Compound & Space group & Theory & Remark & Result \\
\hline
GeSi5N8 & F-43m & PET-OMAD-S (machine-learned potential) & - & volume of the unit cell (56 atoms) 477.9 Å³; volume per atom 8.534 Å³ \\
copper (Cu) & - & r2SCAN meta-GGA & - & cell volume V (4 atoms) 45.76 Å³ \\
CrMoN2 & R-3m & SevenNet-l3i5 (machine-learned potential) & not the ground state; doubtful: it relaxed to a cell whose proportions differ from the given one's by over 8% & conventional cell volume (hexagonal axes, 12 atoms) 112.1 Å³ \\
TeS2 & P-3m1 & PET-OMat-S+D3(BJ) (machine-learned potential) & - & unit-cell volume (Z = 1) 71.73 Å³ \\